Computed values

| Compound | Space group | Functional | Result |
|---|---|---|---|
| Nb2O5 | C2 | DFT-PBEsol | unit cell volume 956.2 Å³; number of formula units Z 10 |
| CdP2 | Pna21 | DFT-r2SCAN | unit cell volume 280.6 Å³; number of atoms in the cell 12 |
| Na2MgF4 | #55 | DFT-r2SCAN | unit cell volume (14 atoms) 163.7 Å³ |
| La2RuIr3Ge4 | #115 | DFT-r2SCAN | unit cell volume 187.0 Å³; number of atoms in the cell 10 |
| Ge4SSe3 | #25 | rev-vdW-DF2 | unit cell volume 179.8 Å³; number of formula units Z 1; volume per atom 22.47 Å³ |
| Zr8S13Cl | R3 | DFT-r2SCAN | unit cell volume (hexagonal axes, 66 atoms) 1470 Å³ |
| LiCAF | #163 | PBE0 | unit cell volume (Z = 2) 211.0 Å³; volume per atom 11.72 Å³ |
| SeF4 | P212121 | r²SCAN+rVV10 | unit cell volume (20 atoms) 290.8 Å³; volume per atom 14.54 Å³ |
| Ba2FeS4 | P-1 | r²SCAN+rVV10 | unit cell volume (28 atoms) 745.6 Å³; volume per atom 26.63 Å³ |
| C18H12N2S2 | #5 | r²SCAN+D3(BJ) | unit cell volume (Z = 2) 727.8 Å³ |
| lanthanum yttrium oxide | #156 | DFT-PBEsol | unit cell volume (5 atoms) 73.32 Å³; volume per atom 14.66 Å³ |
| Hg2Cd3SSe4 | #160 | PET-MAD-S 1.6 (machine-learned potential) | unit cell volume (hexagonal axes, 30 atoms) 855.0 Å³ |